First-principles data

When SnMoO4 [P213] is calculated with r²SCAN+rVV10, the crystallographic density D<sub>x</sub> is 4.96 g cm⁻³, the energy above the convex hull of competing phases is 139 meV atom⁻¹ and the cohesion energy is 5.39 eV/atom. When K4ZnAsP [R3m] is calculated with GGA-PBEsol, the crystallographic density D<sub>x</sub> is 2.256 g cm⁻³, the mean nearest-neighbour distance is 2.846 Å, the unit-cell parameter a is 5.634 Å, the lattice parameter c is 26.33 Å, the nearest-neighbor distance averaged over P atoms is 2.195 Å and the nearest-neighbor distance averaged over As atoms is 2.293 Å. When MgCsPo<sub>3</sub> [Cmcm] is calculated with r²SCAN+rVV10, the crystallographic density D<sub>x</sub> is 6.49 g cm⁻³, the energy above the convex hull of competing phases is 231 meV atom⁻¹, the cohesion energy is 2.50 eV/atom and the DOS(E<sub>F</sub>) is 0.54 per eV per atom. We ran r²SCAN on calcium lead oxide (CaPb<sub>4</sub>O<sub>5</sub>) [I4/m] and found that its crystallographic density D<sub>x</sub> is 8.52 g cm⁻³, its energy above the convex hull of competing phases is 89 meV atom⁻¹ and its cohesion energy is 4.31 eV/atom. We ran GGA-PBEsol on orthorhombic MnMg2H7 [Imm2] and found that its crystallographic density D<sub>x</sub> is 2.59 g cm⁻³. When Sc2OS [P63/mmc] is calculated with r²SCAN, the crystallographic density D<sub>x</sub> is 4.04 g cm⁻³, the energy above the convex hull of competing phases is 139 meV atom⁻¹, the cohesion energy is 5.99 eV/atom and the DOS(E<sub>F</sub>) is 0.13 per eV per atom. When K4V5O14 [C2] is calculated with r²SCAN, the crystallographic density D<sub>x</sub> is 2.83 g cm⁻³, the energy above the convex hull of competing phases is 30 meV atom⁻¹ and the cohesion energy is 5.43 eV/atom. Experiment gives AgOCN (P21/m) a density of 4 g/cm³ (cyanate). When AgOCN [P21/m] is calculated with optB86b-vdW, the crystallographic density D<sub>x</sub> is 4.15 g cm⁻³ and the energy above the convex hull of competing phases is 265 meV atom⁻¹. We ran r²SCAN+rVV10 on aluminum niobium nitride (AlNbN<sub>2</sub>) [P6<sub>3</sub>/mmc] and found that its crystallographic density D<sub>x</sub> is 6.53 g cm⁻³, its energy above the convex hull of competing phases is 74 meV atom⁻¹ and its cohesion energy is 6.50 eV/atom. When TiPtAl intermetallic [P-62m] is calculated with r²SCAN, the crystallographic density D<sub>x</sub> is 9.32 g cm⁻³, the energy above the convex hull of competing phases is 34 meV atom⁻¹, the cohesion energy is 5.61 eV/atom and the DOS(E<sub>F</sub>) is 0.66 per eV per atom. When iron gallium sulfide (Fe<sub>2</sub>Ga<sub>2</sub>S<sub>5</sub>) [P-3m1] is calculated with r²SCAN+rVV10, the crystallographic density D<sub>x</sub> is 4.02 g cm⁻³, the energy above the convex hull of competing phases is 42 meV atom⁻¹ and the cohesion energy is 4.13 eV/atom. We ran GGA-PBE on GdRhF6 [R-3] and found that its crystallographic density D<sub>x</sub> is 4.50 g cm⁻³, its energy above the convex hull of competing phases is 24 meV atom⁻¹ and its cohesion energy is 4.81 eV/atom. We ran GGA-PBE on MnSr<sub>2</sub>O<sub>3</sub>Cl [P4/nmm] and found that its crystallographic density D<sub>x</sub> is 4.57 g cm⁻³, its energy above the convex hull of competing phases is 8 meV atom⁻¹, its cohesion energy is 4.96 eV/atom and its DOS(E<sub>F</sub>) is 0.16 per eV per atom. When CsNa3O2 [R-3m] is calculated with rev-vdW-DF2, the crystallographic density D<sub>x</sub> is 3.46 g cm⁻³ and the energy above the convex hull of competing phases is 7 meV atom⁻¹. When NiCo<sub>2</sub>O<sub>5</sub>B [Pbam] is calculated with r²SCAN+U, the crystallographic density D<sub>x</sub> is 5.44 g cm⁻³ and the energy above the convex hull of competing phases is 24 meV atom⁻¹. When RbAs<sub>3</sub>F<sub>10</sub> [Cm] is calculated with r²SCAN, the crystallographic density D<sub>x</sub> is 3.14 g cm⁻³, the energy above the convex hull of competing phases is 40 meV atom⁻¹ and the cohesion energy is 3.67 eV/atom. We ran r²SCAN on ThNb<sub>6</sub>Sn<sub>6</sub> intermetallic [P6/mmm] and found that its crystallographic density D<sub>x</sub> is 8.90 g cm⁻³, its energy above the convex hull of competing phases is -64 meV atom⁻¹, its cohesion energy is 5.28 eV/atom and its DOS(E<sub>F</sub>) is 0.35 per eV per atom. Experiment gives SiS2 (Ibam) a density of 2020 kg/m³, or 2.02 g/cm³ (298 K). When silicon disulfide (SiS<sub>2</sub>) [I-42d] is calculated with rev-vdW-DF2, the crystallographic density D<sub>x</sub> is 2.53 g cm⁻³ and the energy above the convex hull of competing phases is 98 meV atom⁻¹. We ran r²SCAN+U on potassium chromium fluoride (K<sub>4</sub>Cr<sub>3</sub>F<sub>12</sub>) [P4/mmm] and found that its crystallographic density D<sub>x</sub> is 3.30 g cm⁻³. When KCuAu3Zn [P-6m2] is calculated with r²SCAN, the crystallographic density D<sub>x</sub> is 10.61 g cm⁻³, the cohesion energy is 2.96 eV/atom and the DOS(E<sub>F</sub>) is 0.34 per eV per atom. As measured, SnO2 (P42/mnm) has a density of 7 g/cm³ (288 to 298 K). As measured, SnO2 (tetragonal, P42/mnm) has a cohesive energy of 1370 kJ/mol (atomization energy at 0 K). We ran r²SCAN+rVV10 on SnO2 [P-3m1] and found that its crystallographic density D<sub>x</sub> is 6.34 g cm⁻³, its energy above the convex hull of competing phases is 241 meV atom⁻¹ and its cohesion energy is 4.77 eV/atom. We ran r²SCAN on copper mercury gallium chloride (Cu<sub>7</sub>Hg<sub>2</sub>Ga<sub>7</sub>Cl<sub>32</sub>) [P1] and found that its crystallographic density D<sub>x</sub> is 3.21 g cm⁻³, its energy above the convex hull of competing phases is 31 meV atom⁻¹ and its cohesion energy is 2.89 eV/atom. We ran r²SCAN on cesium ruthenium platinum phosphide (CsRuPt<sub>3</sub>P<sub>2</sub>) [P4/nmm] and found that its crystallographic density D<sub>x</sub> is 10.13 g cm⁻³, its cohesion energy is 4.95 eV/atom and its DOS(E<sub>F</sub>) is 0.332 per eV per atom. When CoVO4 [Cmmm] is calculated with r²SCAN, the crystallographic density D<sub>x</sub> is 5.32 g cm⁻³, the energy above the convex hull of competing phases is 76 meV atom⁻¹ and the cohesion energy is 5.38 eV/atom. We ran r²SCAN+U+rVV10 on Fe5Br2Cl10 [P2/m] and found that its crystallographic density D<sub>x</sub> is 3.33 g cm⁻³ and its energy above the convex hull of competing phases is 22 meV atom⁻¹. When beryllium mercury sulfide (BeHg<sub>3</sub>S<sub>4</sub>) [P-43m] is calculated with GGA-PBEsol, the crystallographic density D<sub>x</sub> is 6.955 g cm⁻³, the mean nearest-neighbour distance is 2.285 Å, the unit-cell parameter a is 5.609 Å, the mean Hg–neighbor distance (4 nearest neighbors) is 2.544 Å and the mean Be–neighbor distance (4 nearest neighbors) is 2.129 Å. When orthorhombic Tl3Pt4K2Rb [Cmmm] is calculated with r²SCAN, the crystallographic density D<sub>x</sub> is 8.85 g cm⁻³, the cohesion energy is 3.30 eV/atom and the DOS(E<sub>F</sub>) is 0.28 per eV per atom. When lead tin selenide (Pb<sub>4</sub>SnSe<sub>5</sub>) [R-3m] is calculated with r²SCAN+rVV10, the crystallographic density D<sub>x</sub> is 7.81 g cm⁻³, the energy above the convex hull of competing phases is 10 meV atom⁻¹ and the cohesion energy is 3.56 eV/atom. We ran r²SCAN+rVV10 on barium lead oxide (Ba<sub>2</sub>PbO<sub>3</sub>) [Cm] and found that its crystallographic density D<sub>x</sub> is 7.30 g cm⁻³ and its cohesion energy is 5.00 eV/atom. When calcium palladium silicide (CaPd<sub>2</sub>Si<sub>2</sub>) [I4/mmm] is calculated with r²SCAN, the crystallographic density D<sub>x</sub> is 5.91 g cm⁻³, the energy above the convex hull of competing phases is -65 meV atom⁻¹, the cohesion energy is 4.74 eV/atom and the DOS(E<sub>F</sub>) is 0.51 per eV per atom. We ran r²SCAN+rVV10 on thallium(III) selenide (Tl<sub>2</sub>Se<sub>3</sub>) [Cmc2<sub>1</sub>] (NM calculation) and found that its crystallographic density D<sub>x</sub> is 7.40 g cm⁻³ and its cohesion energy is 2.83 eV/atom. In the lab, PbAl2O4 (P21) shows a density of 5640 kg/m³. We ran GGA-PBE on lead aluminate (PbAl<sub>2</sub>O<sub>4</sub>) [I-4] and found that its crystallographic density D<sub>x</sub> is 5.02 g cm⁻³, its energy above the convex hull of competing phases is 58 meV atom⁻¹ and its cohesion energy is 5.60 eV/atom.